{"compound": "Sc₂NiPdC", "space_group": "P4/mmm", "method": "r²SCAN", "CIE 1976 lightness": 77, "CIE a*": -5, "CIELAB b*": 15, "CIELAB chroma": 16}
{"compound": "MgAl₂ZrO₆", "space_group": "P3̄m1", "method": "SevenNet-0 (machine-learned potential)", "stiffness matrix element C44 [GPa]": 92.40, "polycrystalline Poisson's ratio ν (Hill average)": 0.329, "longitudinal sound velocity vl (polycrystalline) [km s⁻¹]": 7.968, "shear sound speed (polycrystalline) [km s⁻¹]": 4.021, "Debye temperature derived from elastic moduli [K]": 606.2}
{"compound": "RbNdW₂O₈", "space_group": "C2/c", "system": "at 600 K", "method": "r²SCAN", "phonon thermal conductivity in the a direction inside one 100 nm grain [W m⁻¹ K⁻¹]": 1.6, "lattice thermal conductivity along the b axis within a single 100 nm grain [W m⁻¹ K⁻¹]": 1.2, "c-axis κph within one 100 nm crystallite [W m⁻¹ K⁻¹]": 1.8}
{"compound": "Nb₁₀Ge₇", "space_group": "P3̄1m", "method": "r²SCAN", "superconducting pairing gap [meV]": 0.27, "relative spread of SC gap values [%]": 23, "London penetration depth λL [nm]": 89, "coherence length ξ [nm]": 150, "phonon-enhanced Sommerfeld coefficient [mJ/(K² mol of formula units)]": 33, "D(EF) including both spins [per eV per atom]": 0.55}
{"compound": "NaPuSiS₄", "space_group": "P1̄", "method": "r²SCAN", "effective density of states in the valence band at 300 K [cm⁻³]": 8.3e+20, "E(VB) − E(VB−1) in the spin channel of the valence-band maximum [eV]": 0.00, "ΔE to VB top of opposite spin [eV]": 1.13}
{"compound": "CrSn₃(PO₄)₆", "space_group": "R3", "method": "r2SCAN shifted to the HSE06 gap", "n⊥c (λ = 589 nm)": 3.01, "RI at 589 nm (along c)": 2.37}
{"compound": "diamond-cubic germanium", "space_group": "Fd3̄m", "system": "iron interstitial migration, +1 charge state, unpaired electrons: 3", "method": "r²SCAN", "remark": "The search reached its limit of time before it had tried every likely hop, so a lower path is likelier than usual", "migration barrier for 3D diffusion [eV]": 0.29}
{"compound": "strontium monouranate (SrUO₄)", "space_group": "Pbcm", "method": "r²SCAN", "maximum phonon frequency [cm-1]": 836, "ωLO,max at Γ [cm-1]": 836, "average phonon wavenumber [cm-1]": 293, "θD (from mean phonon frequency) [K]": 562, "max. phononic bandgap width [cm-1]": 70, "zero-point energy [meV per atom]": 54.4}
{"compound": "Na₂CaNpO₄", "space_group": "P2/m", "method": "r2SCAN+U", "total magnetic moment per atom [μB per atom]": 0.38}
{"compound": "ScIn", "space_group": "Cmcm", "method": "r²SCAN", "average volume per atom [Å^3/atom]": 23.2}
{"compound": "rock-salt burnt lime", "space_group": "Fm3̄m", "system": "-2% biaxial strain in the (111) plane", "lab value": "unstrained CaO (NaCl type, Fm-3m): band gap = 7.0 eV (approximate value)", "method": "HSE06", "computed band gap [eV]": 5.20}
{"compound": "Ca₄Pt₇Ge₆", "space_group": "Im3̄m", "method": "r²SCAN", "Pt 5d electron count per atom (filled states)": 9.0, "occupied Pt 5d band centre relative to EF [eV]": -3.83, "Ge 4s electron count per atom (filled states)": 1.6, "occupied Ge 4s band centre relative to EF [eV]": -9.02, "Ge 4p electron count per atom (filled states)": 3.1, "occupied Ge 4p band centre relative to EF [eV]": -3.70}
{"compound": "AcON", "space_group": "C2/m", "method": "r²SCAN", "average electron effective mass [m0]": 1.00}
{"compound": "Mg3CdO4", "space_group": "Pmm2", "method": "PBEsol", "average volume per atom [Å^3/atom]": 12.3}
{"compound": "MgPtO₃", "space_group": "Cmcm", "method": "r²SCAN", "remark": "doubtful", "hole effective mass (harmonic mean over directions) [m0]": 2.114}
{"compound": "La₂Pd₆Si₃", "space_group": "P6̄2m", "method": "r²SCAN", "computed band gap [eV]": 0.00}
{"compound": "TlBe2MoF8", "space_group": "R-3", "method": "HSE06", "computed band gap [eV]": 4.61}
{"compound": "LaC₂ in contact with Ge(111)", "method": "r²SCAN", "specific interfacial energy [J/m2]": -0.12}
{"compound": "AlLu/Al₂O₃ interface", "method": "r2SCAN with HSE06 band edges", "remark": "a learned potential made the glass; doubtful", "p-type SBH [eV]": 4.83}
{"compound": "Cs₄BiPO₅", "space_group": "Cm", "method": "AM05", "average electron effective mass [m0]": 0.95}
{"compound": "LaRhAs", "space_group": "P6₃/mmc", "method": "r²SCAN", "formation energy [eV per atom]": -1.26}
{"compound": "Pr(SO₄)Cl", "space_group": "P2₁/c", "method": "r²SCAN", "average QTAIM atomic volume of Pr [Å^3]": 17.0, "average QTAIM atomic volume of S [Å^3]": 3.4, "average QTAIM atomic volume of Cl [Å^3]": 27.6, "average QTAIM atomic volume of O [Å^3]": 14.6}
{"compound": "NaLiTeO₄", "space_group": "I4̄", "system": "+2.4% uniaxial strain along [110]", "method": "PBEsol+D3(BJ)", "average volume per atom [Å^3/atom]": 15.4}
{"compound": "Cs3SbTe4", "space_group": "Pnma", "system": "temperature: 300", "method": "Boltzmann equation in r2SCAN+rVV10", "average lattice thermal conductivity at 300 K (r2SCAN+rVV10) [W m⁻¹ K⁻¹]": 0.24, "300 K lattice thermal conductivity (LTC) in the lowest-κ direction from r2SCAN Boltzmann transport calculations [W m⁻¹ K⁻¹]": 0.20, "ratio of κL in the most conductive direction to that in the least conductive at 300 K (Boltzmann transport, r²SCAN)": 1.37, "mean relative phonon linewidth at 300 K (BTE, r2SCAN) [%]": 6.56, "r2SCAN BTE coherent share of κ_lat at 300 K [%]": 48.12}